{"compound": "SnAg₂YS₄", "space_group": "P2/m", "method": "r²SCAN", "density of states at the Fermi level [per eV per atom]": 0.16}
{"compound": "tetragonal MgF₂", "method": "r²SCAN", "dE_g/dP [meV/GPa]": 66.4, "calculated slope of Eg versus the natural logarithm of volume [eV]": -6.95, "calculated rate of change of the minimum vertical gap with the natural logarithm of volume [eV]": -6.95, "B [GPa]": 105, "measured": "bulk modulus 99.63 GPa (rutile, single crystal, 298 K, isothermal, Hill average from single-crystal constants, ultrasonic pulse)"}
{"compound": "Sr₃Si₂P₄", "space_group": "C2/c", "method": "HSE06", "high-frequency dielectric constant": 7.35, "optical refractive index": 2.71, "birefringence": 0.117, "optical reflectivity at photon energies below Eg": 0.213, "electronic polarisability [Å³ per formula unit]": 36.2}
{"compound": "MgTeO₃", "space_group": "Pnma", "system": "valence-band holes", "method": "r²SCAN with spin–orbit coupling", "thermopower S with 1e+18 carriers/cm³ at 600 K [μV/K]": 776, "thermopower S with 1e+19 carriers/cm³ at 600 K [μV/K]": 578, "thermopower S with 1e+20 carriers/cm³ at 600 K [μV/K]": 380, "thermopower S with 1e+21 carriers/cm³ at 600 K [μV/K]": 184}
{"compound": "MnV2O4", "space_group": "I41/a", "system": "(101) surface, ending in half a plane of V over Mn", "method": "r²SCAN+U", "unoccupied surface-state depth (Ec − Ess) [eV]": 0.34, "direction-averaged surface stress (tensile positive) [N/m]": 0.1}
{"compound": "MnBiNaF₆", "space_group": "P-31c", "method": "HSE06", "calculated lowest direct bandgap [eV]": 4.86, "calculated E_gap with SO coupling [eV]": 4.03}
{"compound": "Pb4O2SCl2", "space_group": "C2/m", "method": "r²SCAN+rVV10", "formation energy from the elements [eV atom⁻¹]": -1.25}
{"compound": "4H-SiC", "system": "complex formed by substitutional F on the C site and substitutional vanadium on the Si site", "method": "HSE06", "pair binding energy (F_C[3+] + V_Si[0] ⇌ (F_C–V_Si)[3+], positive = bound) [eV]": 0.74, "pair binding energy (F_C[+] + V_Si[+] ⇌ (F_C–V_Si)[2+], positive = bound) [eV]": 1.58, "pair binding energy (F_C[+] + V_Si[−] ⇌ (F_C–V_Si)[0], positive = bound) [eV]": 1.52, "pair binding energy (F_C[0] + V_Si[−] ⇌ (F_C–V_Si)[−], positive = bound) [eV]": 1.85}
{"compound": "Al₄GaBa₂Ge₃", "space_group": "P-4m2", "method": "r²SCAN", "Al 3p orbital occupancy per atom": 2.1, "EF-referenced center of mass of the occupied Al 3p partial DOS [eV]": -4.33, "Ge 4s orbital occupancy per atom": 1.4, "EF-referenced center of mass of the occupied Ge 4s partial DOS [eV]": -9.04, "Ge 4p orbital occupancy per atom": 3.2, "EF-referenced center of mass of the occupied Ge 4p partial DOS [eV]": -3.52}
{"compound": "Ba2CaTe3", "space_group": "P-3m1", "system": "Eu on Ca's site", "method": "r²SCAN+rVV10 with HSE06 band edges", "PL FWHM (300 K, electron capture, initial charge +1) [eV]": 0.21}
{"compound": "(001)-oriented Rh₂Cr surface", "space_group": "I4₁/amd", "system": "16.9 Å film", "method": "r²SCAN", "remark": "doubtful", "work function [eV]": 4.74}
{"compound": "Si₀.₈₄Zr₀.₁₆O₁.₈N₀.₁₄ glass", "method": "r²SCAN+rVV10", "remark": "a learned potential made the glass", "volumetric mass density [g/cc]": 2.613, "E-modulus [GPa]": 68.739, "cation coordination number (mean)": 4.176, "mean bond length [angstrom]": 1.708, "ΔEf [eV atom⁻¹]": -2.887}
{"compound": "C16H10BrNO2", "space_group": "P-1", "method": "r²SCAN+rVV10", "C45 [GPa]": -0.1, "C46 [GPa]": -0.4, "C56 [GPa]": -1.9}
{"compound": "HfGeTe", "space_group": "P4/nmm", "system": "valence-band holes", "method": "HSE06 with spin–orbit coupling", "thermopower S with 1e+21 carriers/cm³ at 600 K [μV/K]": 1}
{"compound": "Ag₃LiF₄", "space_group": "Pmn2₁", "method": "r²SCAN", "electron effective mass along b [m_0]": 0.55, "electron mass parallel to the a-axis [m_0]": 0.73, "c-axis electron effective mass [m_0]": 0.82}
{"compound": "Ca2PdO4", "space_group": "Pbam", "method": "r²SCAN", "m*_DOS (electrons) [m_0]": 3.8, "electron effective density of states (Nc) at 300 K [cm⁻³]": 1.8e+20, "CB1–CB2 separation [eV]": 0.00, "hole mass [m_0]": 2.1, "hole density-of-states effective mass [m_0]": 2.1, "300 K effective density of valence-band states NV [cm⁻³]": 7.4e+19}
{"compound": "ZnAuHf₄N₂", "space_group": "P-6m2", "method": "PBEsol", "atomic volume [Å^3/atom]": 15.4}
{"compound": "Ga₃Ca", "space_group": "P6₃/mmc", "method": "r²SCAN", "real permittivity ε′ at 633 nm": -15, "imaginary part of the dielectric function at 633 nm": 29}
{"compound": "ordered Zr₀.₇₅Ti₀.₂₅CoSi", "space_group": "I4mm", "method": "r²SCAN", "calculated energy band gap [eV]": 0.00}
{"compound": "HgZnS2", "space_group": "P-4m2", "method": "r²SCAN", "remark": "signs depend on the cell's orientation", "nonlinear optical coefficient d31 [pm/V]": -38.5}
{"compound": "Cr₄OF₁₁", "space_group": "P1", "method": "r²SCAN+U and HSE06", "remark": "signs depend on the cell's orientation", "piezoelectric charge constant (d21) [pC/N]": 0.3, "piezoelectric charge constant (d22) [pC/N]": -0.2, "piezoelectric charge constant (d23) [pC/N]": -0.2, "piezoelectric charge constant (d24) [pC/N]": -0.4, "piezoelectric charge constant (d25) [pC/N]": 0.3, "piezoelectric charge constant (d26) [pC/N]": -0.3}
{"compound": "tetragonal ZrAl₃(001)/monoclinic Ag₂SiS₃(001) stack", "method": "r²SCAN+rVV10", "remark": "this method failed a lab check: work of separation", "work of separation per unit area [J m-2]": 1.34}
{"compound": "CaAgIn6", "space_group": "P4/mmm", "method": "r²SCAN", "bulk modulus K [GPa]": 43}
{"compound": "SnO₂-ZnO-Ga₂O₃ glass (molar ratio 80.8:15.5:3.6)", "method": "r²SCAN+rVV10", "remark": "a learned potential made the glass", "harmonic heat capacity at 500 K [J/(g K)]": 0.459, "harmonic heat capacity at 600 K [J/(g K)]": 0.475}
{"compound": "Ti₅LuHfSc", "space_group": "Amm2", "method": "MACE-MPA-0 (machine-learned potential)", "remark": "without LO-TO splitting", "top zone-centre optical mode [cm⁻¹]": 203}
{"compound": "Li₂KAsS₄", "space_group": "I-42m", "method": "r²SCAN", "occupied S 3p band centre relative to the VBM [eV]": -1.61}
{"compound": "BiYNa₂O₄", "space_group": "P2/m", "system": "at 5 GPa", "method": "r²SCAN", "calculated energy band gap [eV]": 2.67}
{"compound": "C₁₇H₁₉NO₂S", "space_group": "Cc", "method": "r²SCAN+rVV10", "energy above the convex hull [meV per atom]": 142, "cohesive energy per atom [eV atom⁻¹]": 4.89, "ρ_calc [g/cc]": 1.36}
{"compound": "orthorhombic GaScSr₂O₅", "system": "substitutional Ni on the Sc site", "method": "r²SCAN with HSE06 band edges", "PL FWHM (300 K, electron capture, initial charge 0) [eV]": 0.70}
{"compound": "Pt(111) on top of SiO₂(110) (rutile structure)", "method": "r²SCAN+rVV10", "remark": "this method failed a lab check: a work of adhesion's change between two substrates", "interface separation energy [J m-2]": 0.91, "metal–substrate work of adhesion Wa (not exceeding 2σ_metal) [J m-2]": 0.91, "contact angle θ [°]": 124}
{"compound": "C₇H₆INO₄S", "space_group": "P2₁/c", "method": "r²SCAN+rVV10", "⟨q_Bader⟩(C) [e]": 0.18, "⟨q_Bader⟩(H) [e]": 0.29, "⟨q_Bader⟩(O) [e]": -1.29, "⟨q_Bader⟩(N) [e]": -1.40, "⟨q_Bader⟩(S) [e]": 3.09, "⟨q_Bader⟩(I) [e]": 0.52}
{"compound": "Ni₄As₃Se₅", "space_group": "R3", "method": "r²SCAN", "Se 4p orbital occupancy per atom": 4.4, "EF-referenced center of mass of the occupied Se 4p partial DOS [eV]": -4.34}